First-principles data

Crystal, Space group, Functional, Remark, Result
Hf5Zr3Si8, C2, GGA-PBE, -, cell volume V 554.1 Å³; number of formula units Z 2; volume per atom 17.32 Å³
YScAl2N4, P2/m, r²SCAN, -, volume of the conventional unit cell (8 atoms) 85.17 Å³; volume per atom 10.65 Å³
Lu₄V₃ReO₁₄, "R3̄m, #166", r2SCAN+U, -, conventional cell volume (hexagonal axes) 743.8 Å³; number of formula units Z 3
CsCaBi, "P4/nmm, #129", r2SCAN+rVV10, -, unit cell volume 266.6 Å³; number of formula units Z 2
BaNCSCl, "P2₁/m, #11", GGA-PBEsol, -, conventional cell volume (10 atoms) 226.3 Å³
InAlGe, "P6₃/mmc, #194", GGA-PBEsol, -, volume of the unit cell 132.3 Å³; number of formula units Z 2; volume per atom 22.05 Å³
rock-salt germanium selenide, -, GGA-PBE, -, unit cell volume 181.5 Å³; number of formula units Z 4
Pd₂InSb, "Pmma, #51", GGA-PBE, -, conventional cell volume (Z = 2) 166.6 Å³
Hf₂Ti₄In₂C, "Immm, #71", r²SCAN, -, unit cell volume (Z = 2) 318.1 Å³; volume per atom 17.67 Å³
IrAl₃, "C2/m, #12", GGA-PBEsol, -, volume of the conventional unit cell (Z = 2) 115.9 Å³
zinc-blende aluminum arsenide, -, HSE, -, unit cell volume 183.6 Å³; number of formula units Z 4
MoNi₂ZnP₃, "Pm, #6", r2SCAN+rVV10, -, cell volume 940.8 Å³; number of formula units Z 10
Na₂CuCl₃, "I4/mmm, #139", MACE-MPA-0 (machine-learned potential), -, unit-cell volume (12 atoms) 250.7 Å³
Zn₇S₃SeTe₃, "R3m, #160", GGA-PBEsol, -, unit cell volume (hexagonal axes) 800.8 Å³; number of atoms in the cell 42
ZnAg7, Pmm2, GFN1-xTB (tight binding), doubtful: it relaxed to a cell whose proportions differ from the given one's by over 8%, cell volume 153.2 Å³; number of atoms in the cell 8
GeIr₂O₅, "P1̄, #2", r²SCAN, -, conventional cell volume 366.7 Å³; number of formula units Z 4
SrSi₄O₉, "Ama2, #40", r²SCAN, -, unit cell volume 786.8 Å³; number of formula units Z 4
NbTa₂W₅, "Pm, #6", HSE, -, cell volume 131.5 Å³; number of atoms in the cell 8; volume per atom 16.44 Å³
CePd₂As₂, "P4/nmm, #129", GGA-PBE, -, unit cell volume (10 atoms) 195.7 Å³; volume per atom 19.57 Å³
MgCuPBr, P4/mmm, GGA-PBE, -, unit-cell volume (4 atoms) 75.48 Å³; volume per atom 18.87 Å³
Sr₂Sn₂Bi, "Cmmm, #65", BLYP, -, unit-cell volume 366.3 Å³; number of atoms in the cell 10
Fe₅WSi₄, "P4/mmm, #123", HSE, -, volume of the conventional unit cell (Z = 1) 104.9 Å³; volume per atom 10.49 Å³
CaRu2Al3, P4/mmm, rev-vdW-DF2, -, unit cell volume 99.23 Å³; number of atoms in the cell 6
RbAgCu₂I₄, "P2, #3", r2SCAN+rVV10, -, unit cell volume 279.0 Å³; number of formula units Z 1; volume per atom 34.87 Å³